When a sheet of NbSe2 (two layers, turned 180°, Se over a hollow) is calculated with rev-vdW-DF2, the D(E) averaged from about 0.2 eV below to about 0.2 eV above E_F is 0.907 states/eV per atom and the binding energy per unit area between the two layers is 0.416 J m⁻². When CrHfS2 in Cmcm is calculated with DFT (r2SCAN), the K_0 is 103 GPa. When LaFe2As2 in No. 139 (double counting: fixed, kelvin: 600) is calculated with PBEsol+DMFT at 600 K with a fixed double counting, the magnetic-ion contribution to the states at the poorer edge of the DMFT gap (0 if there is no gap or a wide band sets it) is 0.0 %. We ran DFT-PBEsol on Rh3PbBiS2 in R-3m and found that its net transport spin polarization along the majority-spin direction is 0.0 % and its ratio of the second-smallest to the smallest plasma frequency is 1.1. We ran PBE in a virtual crystal on strained W (glide −0.6%, normal +1%) and found that its unstable stacking fault energy is 2.06 J m⁻², its tetragonal shear modulus C′ is 166 GPa and its Peierls stress is 1.41 GPa. We ran DFT-PBE on cubic Na3SbSe4 in I-43m (remark: doubtful) and found that its static dielectric constant κ is 17.0. We ran DFT (r2SCAN) on AgRhS2 in No. 160 (remark: without LO-TO splitting) and found that its highest optical phonon frequency at Γ is 384 cm-1. Experimentally, LaTiO3 (orthorhombic, Pnma) has an ordered moment of 0.46 μB (for Ti). Experimentally, LaTiO3 (phase not stated) has a saturation moment per atom of 0.0014 μB (4.2 K, weak ferromagnet). We ran DFT (r2SCAN) on LaTiO3 in No. 74 and found that its maximum atomic magnetic moment μ_max is 0.62 Bohr magnetons, its J_s is 0.19 T, its absolute spin polarisation at the Fermi level is 97 % and its energy change from FM to the most stable non-FM ordering is 6.6 meV per magnetic atom.